Computed values

## H4Ti2Zr (space group Fd-3m)
r2SCAN results
unit cell volume: 536.5 Å³
number of formula units Z: 8

## Se3Sn2Te2Zn3 (space group R-3m)
PET-MAD-S 1.6 (machine-learned potential) results
unit cell volume (hexagonal axes): 717.8 Å³
number of formula units Z: 3

## AlOBr (space group Pmmn)
r2SCAN+rVV10+SOC results
unit cell volume (6 atoms): 98.33 Å³

## rock-salt HgSe
vdW-DF3-opt1 results
unit cell volume (Z = 4): 186.6 Å³

## Fe2MnSi3 (space group Cmmm)
LDA results
unit cell volume: 150.4 Å³
number of atoms in the cell: 12

## PbAuF5 (space group P-1)
HSE06 results
unit cell volume: 154.1 Å³
number of atoms in the cell: 7
volume per atom: 22.02 Å³

## C2CoNb (space group P4/mmm)
MS-B86bl results
unit cell volume (4 atoms): 39.86 Å³

## Rb2GeO3 (space group Cmc21)
r2SCAN results
unit cell volume (24 atoms): 483.1 Å³
volume per atom: 20.13 Å³

## C2SbSc4Zn (space group P-6m2)
r2SCAN results
unit cell volume (8 atoms): 140.1 Å³

## As3MnO9 (space group C2221)
r2SCAN+U results
unit cell volume: 647.4 Å³
number of atoms in the cell: 52

## P2O5 (space group P21/m)
r2SCAN+rVV10 results
unit cell volume (28 atoms): 326.8 Å³

## CsHgN3O6 (space group R3)
HSE06 results
unit cell volume (hexagonal axes, 33 atoms): 524.4 Å³
volume per atom: 15.89 Å³

## ZnIn2GeN4 (space group I-42m)
PET-OMAD-S+D3(BJ) (machine-learned potential) results
unit cell volume (16 atoms): 209.4 Å³

## Ca2MnBiO6 (space group C2/m)
r2SCAN+rVV10 results
remark: not the ground state
unit cell volume (Z = 2): 245.3 Å³

## wolframite-type MnMoO4
SevenNet-l3i5 (machine-learned potential) results
remark: not the ground state
unit cell volume: 144.4 Å³
number of formula units Z: 2
volume per atom: 12.04 Å³

## AgO5SiTa (space group C2/c)
HSE06 results
unit cell volume: 407.7 Å³
number of atoms in the cell: 32
volume per atom: 12.74 Å³

## Sn(NH3)ICl (space group P1)
r2SCAN+rVV10 results
unit cell volume (7 atoms): 139.2 Å³

## Fe2O5P (space group Pnma)
r2SCAN+U results
unit cell volume: 358.4 Å³
number of formula units Z: 4

## B1 InN
LAK results
unit cell volume: 104.3 Å³
number of formula units Z: 4

## B2 CoZr
PBE results
unit cell volume (2 atoms): 32.62 Å³

## Li2MgSn (space group F-43m)
revTPSS results
unit cell volume: 311.2 Å³
number of formula units Z: 4
volume per atom: 19.45 Å³

## AlB3P4 (space group Imm2)
PBE+D3(BJ) results
unit cell volume: 271.5 Å³
number of atoms in the cell: 16

## ZrTe3 (space group P21/m)
r2SCAN results
unit cell volume: 246.0 Å³
number of atoms in the cell: 8

## NiGe4 (space group I4/mmm)
r2SCAN results
unit cell volume (Z = 2): 176.3 Å³